Computed values

- CdCaCs2P2 [P-4m2]: r2SCAN + SOC spin splitting ΔE_VB 0.00 meV, spin splitting of the conduction band 0.00 meV
- AcNaTe2O8 [I-4]: r2SCAN + SOC spin splitting ΔE_VB 91 meV, spin splitting of the conduction band 0.00 meV
- barium digermanide [P4332]: r2SCAN + SOC spin splitting ΔE_VB 33 meV, spin splitting of the conduction band 12 meV
- Zn4P6N12Te [I-43m]: r2SCAN + SOC spin splitting ΔE_VB 0.00 meV, spin splitting of the conduction band 0.00 meV
- Sr2InF7 [P21/c]: r2SCAN + SOC spin splitting ΔE_VB 0.00 meV, linear spin-splitting coefficient for holes 0.00 eV Å, spin splitting of the conduction band 0.00 meV, conduction-band spin-splitting coefficient α 0.00 eV Å
- Ag4O2N2S [Pna21]: r2SCAN + SOC spin splitting ΔE_VB 6 meV, linear spin-splitting coefficient for holes 0.13 eV Å, spin splitting of the conduction band 0.00 meV
- Tl2Mg(SO4)2·6H2O [P21/c]: r2SCAN + SOC spin splitting ΔE_VB 0.00 meV, linear spin-splitting coefficient for holes 0.00 eV Å, spin splitting of the conduction band 0.00 meV, conduction-band spin-splitting coefficient α 0.00 eV Å
- yttrium oxide iodide [P4/nmm]: r2SCAN + SOC spin splitting ΔE_VB 0.00 meV, linear spin-splitting coefficient for holes 0.00 eV Å, spin splitting of the conduction band 0.00 meV, conduction-band spin-splitting coefficient α 0.00 eV Å
- Na6GeI8 [Fm-3m]: r2SCAN + SOC spin splitting ΔE_VB 0.00 meV, linear spin-splitting coefficient for holes 0.00 eV Å, spin splitting of the conduction band 0.00 meV, conduction-band spin-splitting coefficient α 0.00 eV Å
- CrCu2S4 [I-42m]: r2SCAN + SOC spin splitting ΔE_VB 0.00 meV, spin splitting of the conduction band 0.00 meV
- OsSc4Cl4 [C2/c]: r2SCAN + SOC spin splitting ΔE_VB 0.00 meV, linear spin-splitting coefficient for holes 0.00 eV Å, spin splitting of the conduction band 0.00 meV, conduction-band spin-splitting coefficient α 0.00 eV Å
- ordered Ca3Sb0.5As1.5 [Cmc21]: r2SCAN + SOC spin splitting ΔE_VB 0.00 meV, spin splitting of the conduction band 0.00 meV
- RbSnP [P63mc]: r2SCAN + SOC spin splitting ΔE_VB 10 meV, linear spin-splitting coefficient for holes 0.13 eV Å, spin splitting of the conduction band 5 meV, conduction-band spin-splitting coefficient α 0.37 eV Å
- PdAgKF6 [P312]: r2SCAN + SOC spin splitting ΔE_VB 40 meV, spin splitting of the conduction band 17 meV
- Ag3RbS2 [C2/m]: r2SCAN + SOC spin splitting ΔE_VB 0.00 meV, linear spin-splitting coefficient for holes 0.00 eV Å, spin splitting of the conduction band 0.00 meV, conduction-band spin-splitting coefficient α 0.00 eV Å
- Sr2OSe [P21/c]: r2SCAN + SOC spin splitting ΔE_VB 0.00 meV, linear spin-splitting coefficient for holes 0.00 eV Å, spin splitting of the conduction band 0.00 meV, conduction-band spin-splitting coefficient α 0.00 eV Å
- AuAgS3 [P21/c]: r2SCAN + SOC spin splitting ΔE_VB 0.00 meV, linear spin-splitting coefficient for holes 0.00 eV Å, spin splitting of the conduction band 0.00 meV, conduction-band spin-splitting coefficient α 0.00 eV Å
- ordered Cs1.5Rb0.5MoO4 [P-3m1]: r2SCAN + SOC spin splitting ΔE_VB 0.00 meV, linear spin-splitting coefficient for holes 0.00 eV Å, spin splitting of the conduction band 0.00 meV, conduction-band spin-splitting coefficient α 0.00 eV Å
- ordered In0.5Al0.5F2 [I4/mcm]: r2SCAN + SOC spin splitting ΔE_VB 0.00 meV, linear spin-splitting coefficient for holes 0.00 eV Å, spin splitting of the conduction band 0.00 meV, conduction-band spin-splitting coefficient α 0.00 eV Å
- InPb2LiBr6 [R3]: r2SCAN + SOC spin splitting ΔE_VB 12 meV, linear spin-splitting coefficient for holes 0.06 eV Å, spin splitting of the conduction band 160 meV, conduction-band spin-splitting coefficient α 1.1 eV Å
- Cs2ScI5 [I4mm]: r2SCAN + SOC spin splitting ΔE_VB 0.00 meV, spin splitting of the conduction band 0.00 meV
- protactinium(V) fluoride [I4/m]: r2SCAN + SOC spin splitting ΔE_VB 0.00 meV, linear spin-splitting coefficient for holes 0.00 eV Å, spin splitting of the conduction band 0.00 meV, conduction-band spin-splitting coefficient α 0.00 eV Å
- K3SrCO7P [P21/m]: r2SCAN + SOC spin splitting ΔE_VB 0.00 meV, linear spin-splitting coefficient for holes 0.00 eV Å, spin splitting of the conduction band 0.00 meV, conduction-band spin-splitting coefficient α 0.00 eV Å
- CsRbCu2F8 [I-4]: r2SCAN + SOC spin splitting ΔE_VB 0.00 meV, spin splitting of the conduction band 0.00 meV